{"compound": "trigonal Hf2CN4", "space_group": "#164", "system": "uniaxial strain ∥ [0001]: +1%", "method": "vdW-DF-cx", "V/N [Å^3/atom]": 12.3}
{"compound": "orthorhombic Ba3CaMg", "space_group": "#63", "method": "DFT-r2SCAN", "V/N [Å^3/atom]": 51.8}
{"compound": "rhombohedral In3AlO6", "space_group": "#148", "method": "DFT-r2SCAN", "V/N [Å^3/atom]": 11.8}
{"compound": "monoclinic In2Ga2AsSbP2", "space_group": "#6", "system": "under 2 GPa", "method": "DFT-HSE06", "V/N [Å^3/atom]": 24.9}
{"compound": "FeCo3", "space_group": "C2/m", "method": "DFT-r2SCAN", "V/N [Å^3/atom]": 11.2}
{"compound": "Al7P5As2", "space_group": "R3m", "method": "DFT-PBEsol", "V/N [Å^3/atom]": 21.1}
{"compound": "cubic RuPdZnIn", "space_group": "#216", "method": "r²SCAN+rVV10", "V/N [Å^3/atom]": 15.1}
{"compound": "rhombohedral In3Ga3PAs5", "space_group": "#146", "system": "uniaxial strain ∥ [0001]: +1%", "method": "vdW-DF2", "V/N [Å^3/atom]": 28.8}
{"compound": "Pd3Cu5", "space_group": "Cmmm", "method": "DFT-r2SCAN", "V/N [Å^3/atom]": 12.9}
{"compound": "triclinic K4Mo3O7(O2)4·2H2O", "space_group": "#2", "method": "DFT-r2SCAN", "V/N [Å^3/atom]": 13.8}
{"compound": "monoclinic Mg2LiInSe4", "space_group": "#8", "method": "DFT-PBEsol", "V/N [Å^3/atom]": 26.0}
{"compound": "orthorhombic Co2RhNi3Zn6", "space_group": "#71", "method": "SevenNet-l3i5 (machine-learned potential)", "V/N [Å^3/atom]": 12.4}